{"formula": "monoclinic glycine sodium nitrate", "sg": "Cc, monoclinic", "xc": "r²SCAN", "distance to the next valence band [eV]": 0.11}
{"formula": "triclinic C₃₈H₃₈O₄", "sg": "P1̄, triclinic", "xc": "HSE", "calculated band gap [eV]": 3.85}
{"formula": "WAl5", "sg": "P6322", "xc": "r²SCAN", "elastic constant (C11) [GPa]": 273, "elastic constant (C12) [GPa]": 71.7, "elastic constant (C13) [GPa]": 64.8, "elastic constant (C33) [GPa]": 314, "elastic constant (C44) [GPa]": 119}
{"formula": "monoclinic Li₂MnHfS₄", "sg": "P2/m, monoclinic", "xc": "r2SCAN + spin-orbit coupling", "magnetic anisotropy constant [MJ/m³]": 0.11, "magnetic anisotropy energy [meV per magnetic atom]": 0.096}
{"formula": "monoclinic AlMo", "sg": "C2/m, monoclinic", "xc": "PBEsol+SOC", "density of states within about 0.4 eV of the Fermi level [states/eV per atom]": 0.604}
{"formula": "rhombohedral MnAl₂GeO₆", "sg": "R3, rhombohedral", "xc": "rigid-ion Morse (force field)", "remark": "without LO-TO splitting", "top optical phonon [cm⁻¹]": 874}
{"formula": "GeSe", "sg": "R-3m", "case": "electrons", "xc": "r2SCAN + spin-orbit coupling", "remark": "The undoped crystal's own electrons and holes change the coefficient by 10 μV/K or more up to 10¹⁹ per cm³ at 300 K, up to 10²⁰ at 600 K and up to 10²⁰ at 900 K, and the second set's often at heavier doping and lower temperature too. Those values hang on the gap, and on giving electrons and holes the same relaxation time. r2SCAN usually makes a gap too narrow. HSE06 gives these bands a gap of 0.23 eV", "highest power factor over relaxation time (300 K) [×10¹⁰ W/(m K² s)]": 15, "highest power factor over relaxation time (600 K) [×10¹⁰ W/(m K² s)]": 39, "highest power factor over relaxation time (900 K) [×10¹⁰ W/(m K² s)]": 83}
{"formula": "LaCuZn4", "sg": "P-6m2", "xc": "r²SCAN", "electrons per atom (filled shells, La 5d)": 3.1, "band centre from the Fermi level (filled shells, La 5d) [eV]": -2.11, "electrons per atom (filled shells, La 4f)": 0.2, "band centre from the Fermi level (filled shells, La 4f) [eV]": -1.63, "electrons per atom (filled shells, Cu 3d)": 9.8, "band centre from the Fermi level (filled shells, Cu 3d) [eV]": -3.19}
{"formula": "C12H12N2O2S2", "sg": "P21/c", "xc": "r2SCAN+rVV10", "volume [Å³ per atom]": 9.8}
{"formula": "monoclinic InGeF₅", "sg": "C2/m, monoclinic", "xc": "r2SCAN+rVV10", "energy above hull [meV/atom]": 158, "cohesive energy [eV/atom]": 4.01, "density [g/cm³]": 4.43}
{"formula": "Y2Ni2Ir5", "sg": "R-3m", "xc": "r²SCAN", "reflectance (450 nm) [%]": 62, "reflectance (550 nm) [%]": 63, "reflectance (633 nm) [%]": 66, "reflectance (650 nm) [%]": 66}
{"formula": "tetragonal Sc₂MnIn", "sg": "P4/mmm, tetragonal", "xc": "r²SCAN", "permittivity at 633 nm (ε1)": 3.8, "permittivity at 633 nm (ε2)": 13}
{"formula": "orthorhombic V₁₅Mn", "sg": "Cmmm, orthorhombic", "xc": "r²SCAN", "plasma frequency [eV]": 5.26, "rms Fermi velocity [×10⁵ m/s]": 3.25, "resistivity times mean free path [×10⁻¹⁶ Ω m²]": 6.32, "lowest plasma frequency [eV]": 4.13, "highest plasma frequency [eV]": 6.45, "resistivity times mean free path along best axis [×10⁻¹⁶ Ω m²]": 4.18}
{"formula": "Li3MoN3", "sg": "Cc", "xc": "r2SCANh", "energy of formation [eV per atom]": -0.72}
{"formula": "monoclinic SnSe₅", "sg": "C2/m, monoclinic", "case": "hole-type charge carriers", "xc": "r2SCAN + spin-orbit coupling", "remark": "The undoped crystal's own electrons and holes change the coefficient by 10 μV/K or more up to 10¹⁸ per cm³ at 600 K and up to 10¹⁹ at 900 K, and the second set's often at heavier doping and lower temperature too. Those values, of which some even have their sign reversed, hang on the gap, and on giving electrons and holes the same relaxation time. r2SCAN usually makes a gap too narrow. HSE06 gives these bands a gap of 0.76 eV", "highest power factor over relaxation time (300 K) [×10¹⁰ W/(m K² s)]": 16, "highest power factor over relaxation time (600 K) [×10¹⁰ W/(m K² s)]": 37, "highest power factor over relaxation time (900 K) [×10¹⁰ W/(m K² s)]": 63}
{"formula": "tetragonal ScHfInGa", "sg": "P4mm, tetragonal", "xc": "r²SCAN", "site moments (Sc) [μB]": 0.36, "site moments (Hf) [μB]": 0.04}
{"formula": "triclinic C₁₉H₁₄NP", "sg": "P1̄, triclinic", "xc": "r2SCAN+rVV10", "energy above hull [meV/atom]": 214, "cohesive energy [eV/atom]": 5.30, "density [g/cm³]": 1.34}
{"formula": "tetragonal BaPrMn₂O₆", "sg": "P4/mmm, tetragonal", "xc": "r2SCAN+U", "site moments without 4f moments (Mn) [μB]": 3.13}
{"formula": "AgCu2AlSe4", "sg": "I-42m", "xc": "r²SCAN", "interband ε2 (3 eV)": 0.29, "interband ε2 (5 eV)": 8.3}
{"formula": "rhombohedral Sc₄Ir₂Si", "sg": "R3̄m, rhombohedral", "xc": "vdW-DF-cx", "density of states within about 0.2 eV of the Fermi level [states/eV per atom]": 0.485}
{"formula": "monoclinic tantalum diarsenide", "sg": "C2/m, monoclinic", "case": "+2% biaxial strain in the (001) plane, other dimensions held", "xc": "PET-OMat-S+D3(BJ) (machine-learned potential)", "energy relative to the unstrained cell [meV/atom]": 14.44, "mean in-plane stress, positive in tension [GPa]": 6.130}
{"formula": "monoclinic Co₄Ni₃Pd", "sg": "C2/m, monoclinic", "xc": "r²SCAN", "magnetisation [T]": 1.30, "spin polarisation at Fermi level [%]": -71}
{"formula": "Heusler NdAg₂In", "xc": "r²SCAN", "energy of formation [eV per atom]": -0.42}
{"formula": "monoclinic Ba₂ZnSnN", "sg": "P2₁/m, monoclinic", "xc": "r2SCAN+rVV10", "net spin moment (with spin-orbit coupling) [μB per formula unit]": 0.12}
{"formula": "monoclinic TaOBr₂Cl", "sg": "C2/m, monoclinic", "case": "at 300 K", "xc": "r2SCAN+rVV10", "lattice thermal conductivity (a) [W/(m K)]": 0.62, "lattice thermal conductivity (b) [W/(m K)]": 7.2, "lattice thermal conductivity (c) [W/(m K)]": 0.55}
{"formula": "monoclinic HfTiS₄", "sg": "C2/m, monoclinic", "xc": "HSE06 + spin-orbit coupling", "undoped conductivity over relaxation time (600 K) [×10¹⁸ per Ω m s]": 0.00031, "undoped conductivity over relaxation time (900 K) [×10¹⁸ per Ω m s]": 0.021}
{"formula": "orthorhombic LaBi₅", "sg": "Cmmm, orthorhombic", "xc": "r2SCAN+rVV10", "interband ε2 (0.5 eV)": 90, "interband ε2 (0.75 eV)": 90, "interband ε2 (1 eV)": 66, "interband ε2 (1.25 eV)": 49, "interband ε2 (1.5 eV)": 38, "interband ε2 (2 eV)": 25}
{"formula": "wurtzite-derived Zn₂PN₃", "xc": "r2SCAN+rVV10", "density [g/cm³]": 5.44, "energy above competing phases [meV/atom]": -207, "cohesive energy [eV/atom]": 4.15}
{"formula": "monoclinic Cu₆Sn₅(110)/orthorhombic LaAsTe(100) stack", "xc": "r2SCAN+rVV10 with HSE06 band edges", "remark": "this method failed a lab check: a barrier's change between two metals on one substrate", "electron barrier [eV]": 0.20}
{"formula": "monoclinic PdAu₄Zn", "sg": "C2/m, monoclinic", "xc": "r²SCAN", "mean Bader charge (Pd) [e]": -0.01, "mean Bader charge (Au) [e]": -0.18, "mean Bader charge (Zn) [e]": 0.71}
{"formula": "Ga3PAs2", "sg": "C2221", "case": "(110) surface, 5.3 Å film", "xc": "HISS+SOC", "remark": "doubtful: the cells may differ in a second way, such as a distortion that only some of them made, so their differences needn't come from the stated change", "calculated band gap [eV]": 2.01}
{"formula": "tetragonal Mg₂HfSn", "sg": "P4/mmm, tetragonal", "xc": "r²SCAN", "remark": "metallic, and in good metals electrons carry most of the heat", "bulk over shear modulus": 1.48, "longitudinal sound speed [km/s]": 4.59, "transverse sound speed [km/s]": 2.74, "mean sound speed [km/s]": 3.03, "Debye temperature [K]": 328, "minimum lattice thermal conductivity [W/(m K)]": 0.74}